Crystal, Theory, Remark, Vibrational entropy at 300 K [k_B per atom], Phonon zero-point energy [meV atom⁻¹]
a-Si0.76B0.24O1.144N0.49, r²SCAN+rVV10, a learned potential made the glass, 1.47, 113
a-B46H38N16 (density 1.966 g/cm³), r²SCAN+rVV10, a learned potential made the glass, 0.649, 196
amorphous Sn60Ga31W9 oxide, r²SCAN+rVV10, a learned potential made the glass, 2.33, 70.6
a-Si93H7 (density 2.303 g/cm³), r²SCAN+rVV10, a learned potential made the glass, 2.38, 68.6
amorphous 44La2O3–31Ta2O5–25Al2O3 (mol%), r²SCAN+rVV10, a learned potential made the glass, 2.54, 67.6
a-H30B29N21Si20 (density 1.978 g/cm³), r²SCAN+rVV10, a learned potential made the glass, 1.103, 155
a-Si0.73Al0.27O0.875N0.66, r²SCAN+rVV10, a learned potential made the glass, 1.42, 104
amorphous Sb55Te35Se10, r²SCAN+rVV10, a learned potential made the glass, 5.92, 17.8
amorphous Al61La27Nb12 oxide, r²SCAN+rVV10, a learned potential made the glass, 2.13, 77.5
a-Hf0.56Al0.35Si0.09O1.111N0.476, r²SCAN+rVV10, a learned potential made the glass, 2.09, 79.0
amorphous C72H28 at 2.044 g/cm³, r²SCAN+rVV10, a learned potential made the glass, 0.635, 206
a-Ge5S50Te45, r²SCAN+rVV10, a learned potential made the glass, 4.91, 29.8
a-Sb37Ge27Te36, r²SCAN+rVV10, a learned potential made the glass, 5.57, 20.4
"an amorphous solid of 20.0% Na2O, 80.0% SiO2 by moles", r²SCAN+rVV10, a learned potential made the glass, 2.04, 92.4
a-Si13Se87, r²SCAN+rVV10, a learned potential made the glass, 4.94, 30.2
a-La0.6Zr0.4O1.457N0.162, r²SCAN+rVV10, a learned potential made the glass, 2.84, 56.1